Simulation summary

| compound | space group | theory | result |
|---|---|---|---|
| orthorhombic TiV₃N₂ | Imma | GGA-PBEsol | unit cell volume 258.9 Å³; number of formula units Z 4 |
| triclinic HgMg₂ZnS₂Te₂ | P1 | GGA-PBEsol | unit-cell volume 215.3 Å³; number of formula units Z 1 |
| monoclinic Co₂Pt₂Ni₇ | C2/m | r²SCAN | conventional cell volume 254.1 Å³; number of atoms in the cell 22 |
| ilmenite-type ZnSnO₃ | R-3 | SevenNet-l3i5 (machine-learned potential) | unit cell volume (hexagonal axes, Z = 6) 357.9 Å³; volume per atom 11.93 Å³ |